Calculated properties

At the r²SCAN level, Y$_{2}$Ir$_{3}$Zn in R-3m shows a shortest Ir–Zn distance of 2.58 Å and a shortest Y–Ir distance of 2.98 Å.
According to r2SCAN+rVV10 with HSE06 band edges, Hf replacing Ge in rhombohedral germanium telluride (defect formation energy minimized over growth conditions) (remark: further charges may be stable) has a defect formation energy with E$_{F}$ halfway between the VBM and CBM of 1.90 eV.
At the r2SCAN+rVV10 level, BiInSe$_{3}$ in Cmc2$_{1}$ shows an absolute value of eQV_zz/h at the indium nucleus of 153 MHz and a highest In NQR frequency of 25.4 MHz.
According to HSE, FeIrBr$_{6}$ in P-31c has a calculated minimum direct energy gap of 1.96 eV.